DFT results

With r2SCAN with HSE06 band edges, we obtain for largely disordered BaNb on amorphous HfO2 with 2 O/nm² between them (remark: a learned potential made the glass; doubtful) a p-type Schottky barrier of 4.699 eV. With r2SCAN with HSE06 band edges, we obtain for largely disordered Ni3Cd on amorphous Al2O3 with 2 O/nm² between them (remark: a learned potential made the glass; doubtful) a p-type Schottky barrier of 3.973 eV. Calculations on crystalline NiRu on top of a-ZrO2 with r2SCAN with HSE06 band edges (remark: a learned potential made the glass; doubtful) yield a p-type Schottky barrier of 3.464 eV. With r2SCAN with dielectric-dependent hybrid r2SCAN band edges, we obtain for a-Al2Hf2O7 on top of 4H-SiC (0001) (remark: a learned potential made the glass; this method failed its lab check) a valence band offset (barrier for holes from 4H-SiC into Al2Hf2O7) of 2.36 eV and a CBM of Al2Hf2O7 above the VBM of 4H-SiC of 4.63 eV. Calculations on crystalline NbTiN2 on top of a-Al2O3, with 2 O/nm² at the interface with r2SCAN with HSE06 band edges (remark: a learned potential made the glass; doubtful) yield a p-type Schottky barrier of 3.733 eV. Calculations on amorphous Sr0.8Al0.2O1.1 on GaN with r2SCAN with hybrid band edges (remark: a learned potential made the glass) yield a valence band offset (barrier for holes from GaN into Sr0.8Al0.2O1.1) of 0.342 eV. With r2SCAN with hybrid band edges, we obtain for a-Hf0.9Y0.1O1.19N0.51 on top of 4H-SiC (remark: a learned potential made the glass) a valence band offset (barrier for holes from 4H-SiC into Hf0.9Y0.1O1.19N0.51) of 1.102 eV. With r2SCAN with HSE06 band edges, we obtain for AgHf on top of a-HfO2 (remark: a learned potential made the glass; doubtful) a p-type Schottky barrier of 4.289 eV. Calculations on Pt3Sr on top of a-SiO2 with r2SCAN with HSE06 band edges (remark: a learned potential made the glass; doubtful) yield a p-type Schottky barrier of 5.881 eV. With r2SCAN with HSE06 band edges, we obtain for crystalline RuTi on amorphous ZrO2 with 7 O/nm² between them (remark: a learned potential made the glass; doubtful) a p-type Schottky barrier of 3.968 eV. With r2SCAN with HSE06 band edges, we obtain for Ni3Nb on top of a-HfSiO4 (remark: a learned potential made the glass; doubtful) a p-type Schottky barrier of 4.368 eV. Calculations on Pt3Si on top of a-HfSiO4 with r2SCAN with HSE06 band edges (remark: a learned potential made the glass; doubtful) yield a p-type Schottky barrier of 3.63 eV.